DFT results

r²SCAN predicts that Au₄Ca₂MgZn₃ (space group P-4m2) has a nearest neighbours (Au–Zn) of 2.51 Å, a nearest neighbours (Mg–Au) of 2.68 Å and a nearest neighbours (Ca–Zn) of 3.26 Å.
r2SCAN with HSE06 band edges gives Cl on O's site in Ag4SiO4 (space group P42/n) (remark: further charges may be stable) a unpaired electrons (charge +1) of 0.00 and a unpaired electrons (charge 0) of 1.
r²SCAN gives YCuGa2Al (space group I-4m2) a bulk modulus of 96 GPa.
r2SCAN+rVV10 predicts that Nb₃ScSe₆ (space group P6₃22) has a formation energy of -1.3 eV/atom.
r²SCAN predicts that AsNi₂P (space group P2₁/c) has a colour CIELAB (L*) of 78, a colour CIELAB (a*) of 1, a colour CIELAB (b*) of 2 and a colour CIELAB (C*) of 2.
r²SCAN predicts that HfS₆Se₂Zr₃ (space group P3m1) (remark: doubtful: it includes the strain energy of another functional's geometry) has a formation energy of -1.7 eV/atom.
r²SCAN predicts that CuScZrSe4 (space group Imma) has a permittivity at 633 nm (ε1) of 13 and a permittivity at 633 nm (ε2) of 13.
HSE06 + SOC predicts that LiNSr (space group P4₂/mmc) has a undoped Seebeck coefficient (a, 600 K) of -812 μV/K, a undoped Seebeck coefficient (a, 900 K) of -561 μV/K, a undoped Seebeck coefficient (c, 600 K) of -577 μV/K and a undoped Seebeck coefficient (c, 900 K) of -431 μV/K.
band alignment in G0W0 (on r2SCAN's bands) predicts that the (1 0 2) surface plane of AlBeInTe₄ (space group I-4) (against: ZnTe) has a surface ionisation energy by G0W0 of 6.49 eV, a surface electron affinity by G0W0 of 4.37 eV, a barrier for electrons from ZnTe by G0W0 of -0.83 eV, a barrier for holes from ZnTe by G0W0 of 0.30 eV and a limiting barrier from ZnTe by G0W0 of -0.83 eV.
r2SCAN+U+rVV10 predicts that MnVI4 (space group P2/m) has a nearest neighbours (V–I) of 2.87 Å and a nearest neighbours (Mn–I) of 2.90 Å.
r2SCAN+rVV10 predicts that GeS₇Sb₄ (space group P-3m1) has a bulk over shear modulus of 1.58, a longitudinal sound speed of 3.93 km/s, a transverse sound speed of 2.30 km/s, a mean sound speed of 2.55 km/s, a Debye temperature of 265 K and a minimum lattice thermal conductivity of 0.58 W/(m K).
r2SCAN+U+rVV10 predicts that CrF₆Xe (space group P2₁/c) has a quadrupole coupling size (Xe) of 691 MHz and a highest NQR line (Xe) of 346 MHz.
r2SCAN+U predicts that CrFeO₅Y (space group P2₁/c) has an effective density of valence states at 300 K of 2.9e+19 per cm³, a distance to the next valence band of its spin of 0.12 eV and a distance to the valence top of the other spin of 0.32 eV.
r2SCAN + SOC gives mobile holes (h⁺) in parakeldyshite (Na₂O₇Si₂Zr) a Seebeck coefficient at 600 K (doping 1e+18 per cm³) of 748 μV/K, a Seebeck coefficient at 600 K (doping 1e+19 per cm³) of 550 μV/K, a Seebeck coefficient at 600 K (doping 1e+20 per cm³) of 352 μV/K and a Seebeck coefficient at 600 K (doping 1e+21 per cm³) of 158 μV/K.
r2SCAN+U gives Br₆CaKNp (space group P-31c) a formation energy of -2.1 eV/atom.
PBEsol+DMFT at 600 K with a fixed double counting, paramagnetic predicts that KTe₂Ti (space group R-3m) (double counting: fixed, bands: pbesol, kelvin: 600) has a paramagnet's gap by DMFT of 0.0 eV, a mass enhancement by DMFT of 1.86, an electronic heat capacity coefficient γ by DMFT, per formula unit of 27.1 mJ/(mol K²), a paramagnet's largest lasting local moment along one axis by DMFT of 0.76 μB and a largest instantaneous local moment along one axis by DMFT of 1.66 μB.